Cu4VO4 in C2/m
functional: r2SCAN+U
cell volume per atom: 11.1 Å3/atom

Rb2Np(PO4)2 in P-3
functional: r2SCAN+U
cell volume per atom: 18.2 Å3/atom

SrPtP in P-6m2
functional: mBEEF
cell volume per atom: 22.0 Å3/atom

CaSn2O5 in Cmcm
functional: DFT-r2SCAN
cell volume per atom: 14.2 Å3/atom

Cs5AtBr4 in Immm
functional: r2SCAN+rVV10
cell volume per atom: 49.6 Å3/atom

FrH2 in C2/m
functional: r2SCAN+rVV10
cell volume per atom: 26.1 Å3/atom

CaTiNiAs2 in I-4m2
functional: optB86b-vdW
cell volume per atom: 18.7 Å3/atom

HfCoAs in F-43m
functional: DFT-r2SCAN
cell volume per atom: 16.0 Å3/atom

CaGdPd4In2 in P-6m2
functional: DFT-r2SCAN
cell volume per atom: 20.6 Å3/atom

Ag2FeSnSeS3 in Pmn21
functional: PET-OMat-S (machine-learned potential)
remark: not the ground state
cell volume per atom: 24.0 Å3/atom

PbCu2SiSe2Te2 in C2
functional: DFT-HSE06
cell volume per atom: 26.5 Å3/atom

MgGa2Ge2 in P-3m1
functional: DFT-r2SCAN
cell volume per atom: 20.0 Å3/atom

SrIn3 in Cmcm
functional: DFT-r2SCAN
cell volume per atom: 28.8 Å3/atom

Mo4CrMn3 in P4/mmm
functional: MACE-MPA-0 (machine-learned potential)
cell volume per atom: 13.4 Å3/atom

Nb3As4 in R-3m
functional: r2SCAN+rVV10
cell volume per atom: 18.6 Å3/atom

Mn2CoSi3 in Cmmm, +3% uniaxial strain along [100]
functional: DFT-PBEsol
cell volume per atom: 13.2 Å3/atom